{"compound": "tetragonal ordered Hg0.75Cd0.25S", "space_group": "#121", "system": "point defect S_Hg, Wyckoff site 2a, x = 0, y = 0, z = 0", "method": "r2SCAN+rVV10 with HSE06 band edges", "remark": "further charges may be stable", "unpaired electrons (charge +2)": 0.00, "unpaired electrons (charge +1)": 1, "unpaired electrons (charge 0)": 0.00}
{"compound": "pre-perovskite PbTiO3", "space_group": "I4/m", "system": "Bi on Pb's site", "method": "r2SCAN with HSE06 band edges", "remark": "further charges may be stable", "unpaired electrons (charge +1)": 0.00, "unpaired electrons (charge 0)": 1}
{"compound": "orthorhombic ordered Cd0.5Zn0.5S", "space_group": "#33", "system": "point defect In_Cd", "method": "r2SCAN with HSE06 band edges", "remark": "further charges may be stable", "unpaired electrons (charge +1)": 0.00, "unpaired electrons (charge 0)": 1}
{"compound": "NaCl-type SrSe", "system": "point defect Sr_i", "method": "r2SCAN+rVV10 with HSE06 band edges", "remark": "further charges may be stable", "unpaired electrons (charge +2)": 0.00, "unpaired electrons (charge +1)": 1}
{"compound": "tetragonal CaGeO3", "space_group": "#88", "system": "point defect F_O, Wyckoff position 16f (0.07, 0.33, 0.03)", "method": "r2SCAN with HSE06 band edges", "unpaired electrons (charge +1)": 0.00, "unpaired electrons (charge 0)": 1, "unpaired electrons (charge -1)": 0.00}
{"compound": "orthorhombic CdCu2SiTe2Se2", "space_group": "#42", "system": "point defect v_Se", "method": "r2SCAN+rVV10 with HSE06 band edges", "unpaired electrons (charge 0)": 0.00, "unpaired electrons (charge -1)": 1, "unpaired electrons (charge -2)": 0.00}
{"compound": "orthorhombic Sr4Ba3O7", "space_group": "#71", "system": "point defect v_Sr, site multiplicity 4, Wyckoff letter i, coordinates 0, 0, 0.43", "method": "r2SCAN with HSE06 band edges", "remark": "further charges may be stable", "unpaired electrons (charge -1)": 1, "unpaired electrons (charge -2)": 0.00}
{"compound": "trigonal AlGeP", "space_group": "#156", "system": "point defect v_P, crystallographic site 1c: x/a = 2/3, y/b = 1/3, z/c = 0.41", "method": "r2SCAN with HSE06 band edges", "unpaired electrons (charge +1)": 0.00, "unpaired electrons (charge 0)": 1, "unpaired electrons (charge -1)": 0.00}
{"compound": "monoclinic ZrSi2O6", "space_group": "#15", "system": "point defect O_i", "method": "r2SCAN with HSE06 band edges", "unpaired electrons (charge +1)": 1, "unpaired electrons (charge 0)": 0.00, "unpaired electrons (charge -1)": 1, "unpaired electrons (charge -2)": 0.00}
{"compound": "cotunnite-type CaH2", "space_group": "Pnma", "system": "Y on Ca's site", "method": "r2SCAN with HSE06 band edges", "unpaired electrons (charge +1)": 0.00, "unpaired electrons (charge 0)": 1}
{"compound": "monoclinic Sr2GeO4", "space_group": "#14", "system": "point defect N_O, crystallographic site 4e, x/a = 0.28, y/b = 0.52, z/c = 0.06", "method": "r2SCAN with HSE06 band edges", "unpaired electrons (charge +3)": 0.00, "unpaired electrons (charge +2)": 1, "unpaired electrons (charge +1)": 0.00, "unpaired electrons (charge 0)": 1, "unpaired electrons (charge -1)": 0.00}
{"compound": "monoclinic CsSmC2O6", "space_group": "#15", "system": "point defect Ba_Cs", "method": "r2SCAN with HSE06 band edges", "remark": "further charges may be stable", "unpaired electrons (charge +1)": 0.00, "unpaired electrons (charge 0)": 1}